DFT results

Compound & Space group & Case & Theory & Remark & Result & experiment \\
\hline
TaFeB & P-62m, hexagonal & (10-10) facet, 20.5-Å-thick slab & PBEsol+DMFT & - & calculated VBM–CBM gap 0.0 eV & - \\
ilmenite CoMnO3 & - & Fe_Mn defect, 1 in every 8 substituted & optPBE-vdW & doubtful: it includes the strain energy of another functional's geometry & ΔE_sub 1.5 eV & - \\
spinel Mg2GeO4 & - & Fe_i defect & the study of a defect (r2SCAN, against HSE06's band edges) & - & defect formation energy E_f (EF at midgap, most favorable chemical potentials) 3.68 eV; energy to form the interstitial from its elemental reservoir at a mid-gap Fermi level 3.66 eV & - \\
K3Sc3ZrS8 & R-3m, rhombohedral & - & HSE06 hybrid DFT & - & calculated smallest direct gap 2.45 eV; calculated band gap with SOC 2.41 eV & - \\
CsIO3 & Pmn21, orthorhombic & - & r2SCAN meta-GGA & - & energy above hull (E_hull) 0.0 meV atom⁻¹; E_coh per atom 3.11 eV atom⁻¹; ρ_calc 4.96 g cm⁻³; ΔEf with SOC -1.008 eV atom⁻¹ & CsIO3 (monoclinic): density 4.85 g/cm³; CsIO3 (phase not stated): formation enthalpy -526.3 kJ/mol (298 K) \\
TiCoIrIn & F-43m & - & r2SCAN meta-GGA & - & ε′(633 nm) 19; imaginary part of the dielectric constant at a wavelength of 633 nm 17 & - \\
P6/mmm TiB2(0001)/Pnma Sb2S3(100) interface & - & - & r2SCAN+rVV10 with HSE06 band edges & this method failed a lab check: a barrier's change between two metals on one substrate & electron Schottky barrier 1.41 eV; hole Schottky barrier 0.375 eV & - \\
GaGeO3 & P-31m, trigonal & - & SevenNet-0 (machine-learned potential) & - & lowest Γ-point phonon frequency excluding acoustic modes (imaginary reported as negative) 121.8 cm⁻¹ & - \\
K2Sr2NpO6 & C2/m, monoclinic & - & r2SCAN meta-GGA & - & density-of-states mass of conduction electrons 10 mₑ; CB effective density of states at 300 K 8.4e+20 cm^-3; energy distance to the next-lowest conduction band with the same spin orientation 0.00 eV; opposite-spin CB edge relative to the overall CB minimum 0.09 eV; hole DOS mass mdh 31 mₑ; effective density of states at the valence band edge at 300 K 4.3e+21 cm^-3 & - \\
CaIn2B2O7 & R32, rhombohedral & at p = 2 GPa & HSE06 hybrid DFT & - & calculated VBM–CBM gap 4.4 eV & - \\
TaNb2Mo3 & P4/mmm, tetragonal & - & r2SCAN meta-GGA & - & ρλ along the worst axis 8.54 ×10⁻¹⁶ Ω m² & - \\
CsCl-type LaZn & Pm-3m, cubic & - & r2SCAN meta-GGA & - & unscreened Drude plasma energy 4.76 eV; lowest plasmon frequency 9.92 eV; plasmonic figure of merit −ε′/ε″ at 633 nm 0.17; opaque-surface solar absorptance α_sol 37 %; daylight transmittance of a 10 nm film 20 %; mean imaginary part of the interband dielectric function from 800 to 2500 nm 29 & - \\
zircon-type ScVO4 & - & native vanadium interstitial & r2SCAN with HSE06 band edges & further charges may be stable & E_ZPL (hole capture, initial charge +2) 2.31 eV; Franck–Condon relaxation energy on hole trapping by the +2 charge state 0.59 eV; mean energy of the phonons coupled to hole capture by a centre of charge +2 77 meV; HR factor S, lower limit (h⁺ capture, charge state +2) 7.6; classical NMP hole-capture barrier (initial charge state +2) 1.25 eV; peak emission energy Eem for hole capture at charge +2 (if radiative) 1.72 eV & - \\
AlGeO3 & P-31m, trigonal & - & r2SCAN meta-GGA & - & lattice thermal conductivity along the most conductive direction at 300 K (r2SCAN) 50.64 W/m·K & - \\
KBiSe2 & R-3m & holes & HSE06 + spin-orbit coupling & - & thermopower S with 1e+18 carriers/cm³ at 900 K 641 μV K⁻¹; thermopower S with 1e+19 carriers/cm³ at 900 K 632 μV K⁻¹; thermopower S with 1e+20 carriers/cm³ at 900 K 435 μV K⁻¹; thermopower S with 1e+21 carriers/cm³ at 900 K 235 μV K⁻¹ & - \\
Mg2RuPt9 & P4/mmm & - & r2SCAN meta-GGA & - & formation enthalpy -0.4 eV atom⁻¹ & - \\
KCuO2 & Cmcm, orthorhombic & mobile electrons & HSE06 + spin-orbit coupling & - & (S²σ/τ)_max at T = 300 K 20 ×10¹⁰ W/(m K² s); (S²σ/τ)_max at T = 600 K 53 ×10¹⁰ W/(m K² s); (S²σ/τ)_max at T = 900 K 70 ×10¹⁰ W/(m K² s) & - \\
Ho2Ru2O7 & Fd-3m & - & HSE06 hybrid DFT & 4f levels left out & calculated VBM–CBM gap 1.6 eV & - \\
Ga3CrTe6 & Cm & - & r2SCAN+rVV10 & - & average volume per atom 31 A^3/atom & - \\
Sc8Te & P-62m, hexagonal & - & r2SCAN meta-GGA & - & single-axis rms displacement u_rms (Sc, 298 K) 0.093 Å; single-axis rms displacement u_rms (Te, 298 K) 0.087 Å & - \\
Ca3Al2S5Se & R3, rhombohedral & - & SevenNet-l3i5 (machine-learned potential) & - & formation enthalpy -1.5 eV atom⁻¹ & - \\
B3N2As & R32 & -2.25% biaxial strain in the (0001) plane, other dimensions held & r2SCAN+rVV10 & - & avg. NN distance rNN 1.529 Å; minimum first-shell coordination distance d_min of N 1.423 Å; longest N–X distance (X = first-shell neighbor) 1.439 Å & - \\
Sc2Cu4Zn5 & Fmmm, orthorhombic & - & r2SCAN meta-GGA & - & optical absorption per unit volume of a small spherical particle in water between 400 and 700 nm 20 μm²/μm³; optical absorption per unit volume of a small spherical particle in water between 700 and 1350 nm 4.1 μm²/μm³ & - \\
ferroelectric LiTaO3 & R3c, rhombohedral & O_i defect, in the growth limit that most favours this defect & r2SCAN with HSE06 band edges & - & formation energy at the VBM for charge state +1 1.47 eV; formation energy at the VBM for charge state 0 2.99 eV; formation energy at the VBM for charge state -2 8.58 eV & - \\